Compound; Symmetry; Functional; Result
TmHg; Pm-3m; r2SCAN; "mean vibrational wavenumber of the Tm sublattice 83 cm-1; mean vibrational wavenumber of the Hg sublattice 57 cm-1"
C32H28N2S4; P-1; r2SCAN+rVV10 shifted to the HSE06 gap; "static refractive index n(0) 1.85; high-frequency dielectric constant 3.43; n(589 nm) 1.91; zero-frequency electronic birefringence Δn(0) 0.281; 589 nm birefringence 0.320; Abbe value 19"
LaCrRuO6; P-1; r2SCAN+U; "energy above the hull (EAH) 31 meV atom⁻¹; density ρ 5.53 g cm⁻³"
Li4Al3Ge3O12Cl; P-43n; r2SCAN; "average net Bader charge per Li atom 0.91 e; average net Bader charge per Al atom 2.57 e; average net Bader charge per Ge atom 2.49 e; average net Bader charge per O atom -1.49 e; average net Bader charge per Cl atom -0.90 e"